Simulation summary

K3Na3B2S6 (space group P-1), neutral V_Na center (8-fold site), 28-atom cell, from the pure elements
functional: PBEsol
ΔEf: 3.01 eV

half-Heusler TaFeSb (space group F-43m), neutral Fe-on-Sb antisite, 24-atom cell, from the pure elements
functional: r2SCAN
ΔEf: 3.09 eV

GaP, neutral H_i center, 32-atom cell, Ga-rich
functional: SevenNet-l3i5 (machine-learned potential)
ΔEf: 0.69 eV

BaFe2Al9 (space group P6/mmm), neutral V_Al center (10-fold site), 24-atom cell, from the pure elements
functional: PBEsol
ΔEf: 2.18 eV

2H-Au, neutral V_Au center, 36-atom cell, from the pure elements
functional: PET-OMat-S (machine-learned potential)
ΔEf: 0.34 eV
experimental value: Au (Fm-3m): vacancy formation energy = 0.98 eV (single vacancy; centre of several quenching determinations)

Mg2SnSiN4 (space group I-4), neutral V_Mg center (site 2 of 2), 32-atom cell, from the pure elements
functional: MACE-MPA-0 (machine-learned potential)
ΔEf: 5.91 eV

ScNi2Ga (space group Fm-3m), neutral V_Ni center, Ni-rich
functional: r2SCAN
ΔEf: 0.18 eV

Sc2InN3 (space group P-3m1), neutral F_i center, 24-atom cell, from the pure elements
functional: PET-MAD-S 1.6 (machine-learned potential)
ΔEf: 0.93 eV

InGaN2 (space group P3m1), neutral Ga_In center (site 3 of 3), 36-atom cell, from the pure elements
functional: PBEsol
ΔEf: -1.42 eV

Ti2MoSi6 (space group C222), neutral Mo vacancy, 36-atom cell, from the pure elements
functional: r2SCAN
ΔEf: 4.17 eV

MoWN2 (space group P-6m2), neutral V_N center (next to 6 Mo), 32-atom cell, from the pure elements
functional: PET-MAD-S 1.6 (machine-learned potential)
ΔEf: 1.10 eV

In2AlN3 (space group Cmc21), neutral V_In center (site 2 of 2), 24-atom cell, from the pure elements
functional: PBEsol
ΔEf: 6.39 eV